Simulation summary

- Cd4Se3O (P-43m): r²SCAN cell volume V 202.0 Å³, number of atoms in the cell 8
- Nb3VAu2 (C2/m): r2SCAN+rVV10 volume of the unit cell 400.8 Å³, number of atoms in the cell 24
- ScGaAl2O6 (Cm): GGA-PBEsol cell volume 213.2 Å³, number of formula units Z 2, volume per atom 10.66 Å³
- Sn5Pb2Si3 (Imm2): MACE-MPA-0 (machine-learned potential) (remark: doubtful: it relaxed to a cell whose proportions differ from the given one's by over 8%) conventional cell volume 632.9 Å³, number of formula units Z 2
- Ge2Te3 (C2/c): r2SCAN+rVV10 cell volume V (40 atoms) 1392 Å³
- SrRh2P2 (I4/mmm): GGA-PBE volume of the unit cell (10 atoms) 188.5 Å³
- LuMn2Sb2 (P-3m1): vdW-DF2 unit cell volume 127.2 Å³, number of atoms in the cell 5
- Ta2Nb3C4 (C2/m): r²SCAN unit cell volume 220.5 Å³, number of atoms in the cell 18, volume per atom 12.25 Å³
- antifluorite sodium sulfide (Fm-3m): PBEsol, at 300 K with vibrations, on the crystal relaxed again in that unit cell volume 282.5 Å³, number of formula units Z 4, volume per atom 23.54 Å³
- ScTi3N4 (Cmmm): r²SCAN unit cell volume 158.1 Å³, number of formula units Z 2, volume per atom 9.880 Å³
- niobium(III) oxide (C2/c): DFT-LDA volume of the unit cell (Z = 4) 223.3 Å³
- erbium dichloride (F-43m): r2SCAN+D4 unit cell volume (Z = 16) 1177 Å³, volume per atom 24.52 Å³
- TaNbAsP3 (Cm): GGA-PBEsol cell volume 193.6 Å³, number of atoms in the cell 12
- Na4Li(CN2)2(N3) (I4/mmm): r²SCAN volume of the conventional unit cell (Z = 2) 339.1 Å³
- ZrW2N4 (Pnnm): r2SCAN+rVV10 unit cell volume 158.8 Å³, number of atoms in the cell 14
- RbBa2Ta3O10 (P4/mmm): r2SCANh volume of the conventional unit cell 244.6 Å³, number of formula units Z 1